DFT results

According to PBEsol+DMFT, cubic CoCu (space group Pm3̄m, no. 221) (P = 10 GPa) has an electronic heat capacity coefficient γ of 39.56 mJ/(mol K²).
According to PBEsol+DMFT, rock-salt VC (space group Fm-3m) has an electronic heat capacity coefficient γ of 3.102 mJ/(mol K²). When it is measured, the Sommerfeld coefficient is 3.14 mJ/(mol K²) (nearly stoichiometric, composition closest to 1:1).
According to PBEsol+DMFT, monoclinic ordered Zr₀.₅Ti₀.₅AuAl (space group C2/m, no. 12) has an electronic heat capacity coefficient γ of 10.482 mJ/(mol K²).
At the PBEsol+DMFT level, the (0 0 1) face of monoclinic NiVO₄ (space group C2/m, no. 12) (12.0-Å-thick slab) shows an electronic heat capacity coefficient γ of 7.206 mJ/(mol K²).